| formula | space group | case | method | remark | result |
|---|---|---|---|---|---|
| NdMnGe | P4/nmm | - | DFT-r2SCAN | - | shear modulus 54.2 GPa; Young modulus 131 GPa; lateral contraction ratio ν 0.21; mass per unit volume 6.94 g/cm^3; bulk modulus 76.1 GPa; universal anisotropy factor A_U 0.10 |
| ScZrS | P4/nmm, no. 129 | - | DFT-r2SCAN | - | mass per unit volume 4.64 g/cm^3 |
| Ca2Pd4GaGe3 | P-4m2, no. 115 | - | DFT-r2SCAN | - | unscreened plasma frequency 5.09 eV; rms electron group velocity at E_F 6.20 ×10⁵ m/s; product of resistivity and mean free path 12.2 ×10⁻¹⁶ Ω m²; minimum plasma energy ħω_p 4.01 eV; maximum Drude plasma frequency 5.55 eV; resistivity scaling figure of merit ρλ for the best axis 9.97 ×10⁻¹⁶ Ω m² |
| HfS2 | R-3m | sheet, 3 layers | r²SCAN+rVV10 | - | cleavage energy E_cl 0.29 J/m² |
| BeZnSTe | R3m | +1.6% uniaxial strain along [0001], other dimensions held | DFT-HSE06 | - | calculated bandgap energy 1.67 eV |
| RhSbS3 | Pnma, no. 62 | tin dopant on an antimony site, in the growth limit that most favours this defect | r²SCAN with HSE06 band edges | further charges may be stable | formation energy in the -1 charge state with the Fermi level at the valence band maximum 0.89 eV |
| Sr2CaPt4Ga3 | P-4m2, no. 115 | - | DFT-r2SCAN | - | DOS at E_F 0.49 per eV per atom |
| amorphous Zr31Cu27Mo26N16 | - | - | DFT-r2SCAN | a learned potential made the glass | c_v (harmonic, 100 K) 0.192 J/(g K); c_v (harmonic, 150 K) 0.248 J/(g K); c_v (harmonic, 200 K) 0.279 J/(g K); c_v (harmonic, 250 K) 0.297 J/(g K); c_v (harmonic, 300 K) 0.309 J/(g K); c_v (harmonic, 400 K) 0.323 J/(g K) |
| Hf3Zr2NbN6 | C2/m | - | DFT-r2SCAN | - | real part of the dielectric function at 633 nm -19; Im(ε) at 633 nm 8.0 |
| YbAuSn | Imm2, no. 44 | - | DFT-r2SCAN | - | ε″ (interband, 0.5 eV) 29; ε″ (interband, 0.75 eV) 53; ε″ (interband, 1 eV) 25; ε″ (interband, 1.25 eV) 28; ε″ (interband, 1.5 eV) 31; ε″ (interband, 2 eV) 20 |
| VW4Si3 | I4/mcm | - | DFT-PBEsol | - | formation energy per atom -0.36 eV/atom |
| Cs3PrEr2Te6 | C2/m, no. 12 | - | r²SCAN+rVV10 | - | CBM effective mass 0.47 m0 |
| barium diphosphate(1 0 1) surface | Pnma, no. 62 | Ba termination above BaO2 and PO3, from the bulk band edges | DFT-r2SCAN | - | valence band maximum below the vacuum level 4.37 eV |
| Ba2PtCuBiSb | P3m1 | 2 + 2 superlattice | PET-MAD-S 1.6 (machine-learned potential) | - | polycrystalline shear modulus in the Voigt-Reuss-Hill approximation 23.64 GPa; Hill-averaged Young's modulus 61.38 GPa; Poisson's ratio (Voigt–Reuss–Hill average) 0.298; isotropic aggregate V_P 3.232 km s⁻¹; polycrystalline transverse sound velocity 1.733 km s⁻¹; Debye temperature from elastic constants 184.6 K |
| ordered Sc0.5In0.5N | P3m1, no. 156 | uniaxially strained by -2.4% along [0001] | r²SCAN+rVV10 | - | hole conductivity effective mass (directional harmonic mean) 0.610 m0 |
| R-3c Ga2O3(0001) on Fm-3m PbS(111) | - | - | r²SCAN+rVV10 with HSE06 band edges | - | valence-band edge of Ga2O3 above that of PbS -3.54 eV |
| ScNi2Ga on SiGe(110) | - | - | r²SCAN with HSE06 band edges | this method failed its lab check | φ_Bn 0.50 eV; φ_Bp 0.54 eV |
| MoCoP | Pnma | - | DFT-r2SCAN | - | density of states N(E) averaged over approximately E_F ± 0.4 eV 0.615 states/eV per atom |
| K2UPuO6 | Fm-3m, no. 225 | - | DFT-HSE06 | - | calculated bandgap energy 2.88 eV |
| Ag2HgIrF8 | P2/m, no. 10 | - | r²SCAN shifted to the HSE06 gap | - | calculated absorption onset relative to the band gap 0.04 eV; direct absorption onset at α = 10 μm⁻¹ 2.21 eV; 589 nm absorption coefficient due to k-conserving transitions 3.0 per μm; ideal solar conversion efficiency of a 0.5 micron thick PV cell without phonon-assisted absorption 23.2 % |
| C5H3I2N | Fmm2, no. 42 | uniaxially strained by +1.5% along [100] | DFT (LDA) | - | calculated direct band gap 3.460 eV |
| Sr2Au4Ge3As | P-4m2, no. 115 | - | DFT-r2SCAN | - | K_0 81 GPa |
| CaPd2Ag | P4/mmm, no. 123 | - | DFT-r2SCAN | - | shortest Ca–Pd bond length 2.89 Å; shortest Pd–Ag bond length 2.89 Å |
| Ti2TaSi2 | P4/mbm | double counting: fixed, bands: pbesol, kelvin: 600 | PBEsol+DMFT at 600 K with a fixed double counting | - | proportion of states on the magnetic ions at the poorer edge of the DMFT band gap, defined as 0 if the gap is absent or set by a broad band 0.00 % |
| Ti4GaC2S | P-6m2, no. 187 | - | DFT (LDA) | - | volume per atom 12.4 Å³/atom |
| Ni2InSb | P-6m2, no. 187 | - | DFT-HSE06 | - | K_0 120 GPa |
| Nb3Ni2 | I4/mmm | - | DFT-r2SCAN | - | spectral position of the reflectivity minimum 740 nm; reflectivity at the dip 57 % |
| Ca4GeS5 | I4 | - | r²SCAN shifted to the HSE06 gap | - | direct absorption onset at α = 1 μm⁻¹ 3.36 eV; calculated absorption onset relative to the band gap 0.43 eV; direct absorption onset at α = 10 μm⁻¹ 3.36 eV; 589 nm absorption coefficient due to k-conserving transitions 0.00 per μm; ideal solar conversion efficiency of a 0.5 micron thick PV cell without phonon-assisted absorption 1.7 % |
| CdIn2TiO6 | R3, no. 146 | - | DFT-r2SCAN | - | E_hull 54 meV atom⁻¹; E_coh 4.91 eV/atom; mass per unit volume 6.56 g/cm^3 |
| Li4RuIrO6 | C2, no. 5 | - | DFT-r2SCAN | - | formation energy per atom -1.64 eV/atom |
| Co2ZnGa(0 0 1) surface | I4/mmm, no. 139 | 2 Co termination above ZnGa and, on the other side, ZnGa termination above 2 Co | DFT-r2SCAN | - | averaged surface energy E_surf 1.92 J/m²; mean surface stress (f_xx + f_yy)/2 (tension positive) 2.3 N/m |
| dimagnesium carbide | Fm-3m, no. 225 | - | DFT-r2SCAN | - | κ_ph,a (300 K, r2SCAN BTE) 30.70 W m⁻¹ K⁻¹; κ_lat,b (300 K, BTE, r2SCAN) 30.70 W m⁻¹ K⁻¹; phonon thermal conductivity along the c axis at 300 K from r2SCAN Boltzmann transport calculations 30.70 W m⁻¹ K⁻¹; cutoff MFP giving half of the total lattice thermal conductivity at 300 K by the BTE with the r2SCAN meta-GGA 21.6 nm; directionally averaged lattice thermal conductivity κ_l at 300 K for a monoisotopic composition (Peierls–Boltzmann equation, r2SCAN) 32.53 W m⁻¹ K⁻¹; relative weight of four-phonon processes in the scattering of heat-conducting phonons at 300 K (r2SCAN Boltzmann transport) 9.0 % |